CaSeO$_4$ in No. 62 by r2SCAN meta-GGA -> calculated density 3.28 g/cm3, signed distance to the hull of all other phases (positive above) 29 meV/atom, crystal binding energy relative to isolated atoms 4.45 eV/atom [measured: CaSeO4 (tetragonal, I41/a): density = 3.93 g/cm³]
glassy Fe$_{72}$Zr$_{13}$P$_9$Co$_6$ by r2SCAN meta-GGA (remark: a learned potential made the glass) -> mass density (ρ) 7.297 g/cm3, E$_{form}$ -0.093 eV/atom
LiV$_4$O$_{10}$ in No. 12 by r2SCAN meta-GGA -> calculated density 3.23 g/cm3, signed distance to the hull of all other phases (positive above) 27 meV/atom, crystal binding energy relative to isolated atoms 5.76 eV/atom, DOS at the Fermi level 0.14 per eV per atom
HfZrTi$_2$Pd$_4$Cu$_4$Ga$_4$ in No. 121 by r2SCAN meta-GGA -> calculated density 9.238 g/cm3, average distance from each atom to its closest neighbor 2.650 Å, lattice parameter a 6.103 Å, c-axis length 12.78 Å, first-shell ⟨d⟩ at the Ga site 2.799 Å
Hf$_{0.9}$Al$_{0.1}$O$_{0.78}$N$_{0.78}$ glass by r2SCAN+rVV10 (remark: a learned potential made the glass) -> mass density (ρ) 9.51 g/cm3
YZnAsO in No. 166 by r2SCAN+rVV10 -> calculated density 5.92 g/cm3, signed distance to the hull of all other phases (positive above) 12 meV/atom, crystal binding energy relative to isolated atoms 5.03 eV/atom
Al$_{0.867}$Co$_{0.133}$P in No. 216, chemically disordered alloy by r2SCAN meta-GGA -> calculated density 2.61 g/cm3
amorphous Al30Ti24Si23Y23 oxide by r2SCAN+rVV10 (remark: a learned potential made the glass) -> mass density (ρ) 3.671 g/cm3, Young's modulus 109.720 GPa, average coordination number of the cations 5.103, mean bond length ⟨d⟩ 1.956 Å, E$_{form}$ -3.327 eV/atom
AlSiO$_3$ in No. 162 by r2SCAN meta-GGA -> calculated density 3.03 g/cm3, signed distance to the hull of all other phases (positive above) 246 meV/atom, crystal binding energy relative to isolated atoms 6.13 eV/atom
TiTa$_3$O$_6$ in No. 148 by r2SCAN+U -> calculated density 8.75 g/cm3
Cs$_{11}$Sb$_3$O$_{13}$ in No. 2 by r2SCAN meta-GGA -> calculated density 4.69 g/cm3, signed distance to the hull of all other phases (positive above) 8 meV/atom, crystal binding energy relative to isolated atoms 3.57 eV/atom
BaSr$_4$Ti$_5$O$_{15}$ in No. 123 by HSE06 hybrid DFT -> calculated density 5.37 g/cm3, signed distance to the hull of all other phases (positive above) 3 meV/atom [measured: Ba0.2Sr0.8TiO3 (alloy, cubic perovskite, Pm-3m): density = 5.317 g/cm³ (ceramic, X-ray (theoretical) density from measured unit cell volume, X-ray diffraction)]
Sc$_6$Mg$_2$N in No. 225 by DFT (PBEsol) -> calculated density 2.98 g/cm3, signed distance to the hull of all other phases (positive above) 25 meV/atom, DOS at the Fermi level 0.90 per eV per atom
Ag$_2$InGe in No. 11 by r2SCAN meta-GGA -> calculated density 8.26 g/cm3, signed distance to the hull of all other phases (positive above) 36 meV/atom, crystal binding energy relative to isolated atoms 3.01 eV/atom, DOS at the Fermi level 0.22 per eV per atom
LiVSi$_2$O$_6$ in No. 15 by r2SCAN+U -> calculated density 3.36 g/cm3, signed distance to the hull of all other phases (positive above) -14 meV/atom
MnCo$_2$Ir$_7$ in No. 6 by r2SCAN meta-GGA -> calculated density 18.55 g/cm3, signed distance to the hull of all other phases (positive above) 50 meV/atom, crystal binding energy relative to isolated atoms 6.32 eV/atom, DOS at the Fermi level 0.85 per eV per atom
Ti$_3$NbB$_3$O$_{13}$ in No. 146 by r2SCAN meta-GGA -> calculated density 4.01 g/cm3, signed distance to the hull of all other phases (positive above) 101 meV/atom, crystal binding energy relative to isolated atoms 6.67 eV/atom
Y$_3$Zr$_2$Sb$_3$ in No. 193 by DFT (PBEsol) -> calculated density 6.95 g/cm3, signed distance to the hull of all other phases (positive above) -13 meV/atom, DOS at the Fermi level 0.54 per eV per atom
RbSc$_4$S$_6$ in No. 12 by r2SCAN meta-GGA -> calculated density 3.06 g/cm3, signed distance to the hull of all other phases (positive above) 5 meV/atom, crystal binding energy relative to isolated atoms 5.29 eV/atom, DOS at the Fermi level 0.24 per eV per atom
monoclinic As2Se3 in P21/c by r2SCAN+rVV10 -> calculated density 4.91 g/cm3, signed distance to the hull of all other phases (positive above) -34 meV/atom, crystal binding energy relative to isolated atoms 2.98 eV/atom [measured: density = 4.85 g/cm³ (monoclinic, single crystal, 293 K); As2Se3 (phase not stated): cohesive energy = 2.93 eV per atom (heats of formation)]
Si$_{0.63}$La$_{0.37}$O$_{1.28}$N$_{0.36}$ glass by r2SCAN+rVV10 (remark: a learned potential made the glass) -> mass density (ρ) 4.34 g/cm3
HoRhO$_3$ perovskite by r2SCAN meta-GGA -> calculated density 9.30 g/cm3, signed distance to the hull of all other phases (positive above) -48 meV/atom
In$_3$Te$_2$ in No. 166 by r2SCAN+rVV10 -> calculated density 6.57 g/cm3, signed distance to the hull of all other phases (positive above) 15 meV/atom, crystal binding energy relative to isolated atoms 2.91 eV/atom, DOS at the Fermi level 0.34 per eV per atom
Se$_{50}$As$_{27}$Si$_{23}$ glass by r2SCAN+rVV10 (remark: a learned potential made the glass) -> mass density (ρ) 3.738 g/cm3, Young's modulus 15.227 GPa, average coordination number 2.731, mean bond length ⟨d⟩ 2.357 Å, E$_{form}$ -0.231 eV/atom